DFT results

## LiRbS2Zn [I-4m2, tetragonal]
DFT (PBE) results
ρ: 3.31 g/cm³
energy relative to competing phases: -35 meV per atom
crystal binding energy relative to isolated atoms: 3.07 eV atom⁻¹

## PtSc4Si [P2_1/m, monoclinic]
r2SCAN meta-GGA results
ρ: 5.46 g/cm³
energy relative to competing phases: 42 meV per atom
crystal binding energy relative to isolated atoms: 5.25 eV atom⁻¹
D(EF): 0.72 per eV per atom

## CrCsF6V [Imma, orthorhombic]
r²SCAN+U results
ρ: 4.09 g/cm³
D(EF): 0.132 per eV per atom

## fluorite-type H2Lu [Fm-3m, cubic]
r2SCAN meta-GGA results
ρ: 9.45 g/cm³
energy relative to competing phases: -27 meV per atom
crystal binding energy relative to isolated atoms: 3.76 eV atom⁻¹
D(EF): 0.18 per eV per atom
experiment: density = 9.22 g/cm³ (fluorite)

## B3LiMgNi4 [C222, orthorhombic]
r2SCAN meta-GGA results
ρ: 5.63 g/cm³
crystal binding energy relative to isolated atoms: 4.85 eV atom⁻¹
D(EF): 0.228 per eV per atom

## NiSe [P4/nmm]
r²SCAN+rVV10 results
ρ: 6.43 g/cm³
crystal binding energy relative to isolated atoms: 4.07 eV atom⁻¹
D(EF): 0.571 per eV per atom
experiment: NiSe (mäkinenite (γ), R3m): density = 7.22 g/cm³ (calculated from X-ray cell); NiSe (phase not stated): cohesive energy = 728 kJ/mol (heats of formation)

## CuNiO2 [I4_1/amd, tetragonal]
r2SCAN meta-GGA results
ρ: 6.88 g/cm³
energy relative to competing phases: 83 meV per atom
crystal binding energy relative to isolated atoms: 4.44 eV atom⁻¹

## Rb3Mn6As5 [P4mm]
r²SCAN+rVV10 results
ρ: 4.82 g/cm³
crystal binding energy relative to isolated atoms: 3.32 eV atom⁻¹
D(EF): 0.35 per eV per atom